r2SCAN predicts that triclinic RbPtS2O8 (space group P-1, #2) (calculated at 300 K) has a third-order anharmonic force in classically sampled thermal configurations as a percent of the harmonic force of 14, a percent of heat-carrying phonon scattering due to four-phonon processes of 18 and a wave-like tunneling share of κL in percent of 11.
r2SCAN+U predicts that MgNiGe2O6 (space group C2/c) (at 300 K) has a third-order anharmonic force in classically sampled thermal configurations as a percent of the harmonic force of 15, a percent of heat-carrying phonon scattering due to four-phonon processes of 6 and a wave-like tunneling share of κL in percent of 6.
r2SCAN predicts that trigonal NiLa6Ge2S14 (space group P3, #143) (calculated at 300 K) has a third-order anharmonic force in classically sampled thermal configurations as a percent of the harmonic force of 17, a percent of heat-carrying phonon scattering due to four-phonon processes of 4 and a wave-like tunneling share of κL in percent of 13.
r2SCAN+U predicts that A-site-ordered spinel Cr4FeLiO8 (calculated at 600 K) has a third-order anharmonic force in classically sampled thermal configurations as a percent of the harmonic force of 21, a percent of heat-carrying phonon scattering due to four-phonon processes of 9 and a wave-like tunneling share of κL in percent of 3.
r2SCAN gives monoclinic Ca2Si5N8 (space group Cc, #9) (calculated at 600 K) a third-order anharmonic force in classically sampled thermal configurations as a percent of the harmonic force of 17, a percent of heat-carrying phonon scattering due to four-phonon processes of 19 and a wave-like tunneling share of κL in percent of 32.
r2SCAN+U gives rhombohedral MoCrF6 (space group R-3, #148) (calculated at 600 K) a third-order anharmonic force in classically sampled thermal configurations as a percent of the harmonic force of 26, a percent of heat-carrying phonon scattering due to four-phonon processes of 15 and a wave-like tunneling share of κL in percent of 9.
r2SCAN+U gives triclinic VZnSiO5 (space group P-1, #2) (calculated at 300 K) a third-order anharmonic force in classically sampled thermal configurations as a percent of the harmonic force of 15, a percent of heat-carrying phonon scattering due to four-phonon processes of 12 and a wave-like tunneling share of κL in percent of 14.
r2SCAN gives rhombohedral Al8Mn5 (calculated at 600 K) a third-order anharmonic force in classically sampled thermal configurations as a percent of the harmonic force of 23, a percent of heat-carrying phonon scattering due to four-phonon processes of 16 and a wave-like tunneling share of κL in percent of 42.
r2SCAN predicts that alpha-Dy2S3 (calculated at 300 K) has a third-order anharmonic force in classically sampled thermal configurations as a percent of the harmonic force of 15, a percent of heat-carrying phonon scattering due to four-phonon processes of 7 and a wave-like tunneling share of κL in percent of 9.
r2SCAN gives tetragonal BeP2 (space group P41212, #92) (calculated at 300 K) a third-order anharmonic force in classically sampled thermal configurations as a percent of the harmonic force of 15, a percent of heat-carrying phonon scattering due to four-phonon processes of 4 and a wave-like tunneling share of κL in percent of 0.00.
r2SCAN predicts that GaTiSbO6 (space group P42nm) (at 600 K) has a third-order anharmonic force in classically sampled thermal configurations as a percent of the harmonic force of 19, a percent of heat-carrying phonon scattering due to four-phonon processes of 8 and a wave-like tunneling share of κL in percent of 15.
r2SCAN gives rhombohedral CuLaO3 (calculated at 300 K) a third-order anharmonic force in classically sampled thermal configurations as a percent of the harmonic force of 16, a percent of heat-carrying phonon scattering due to four-phonon processes of 14 and a wave-like tunneling share of κL in percent of 12.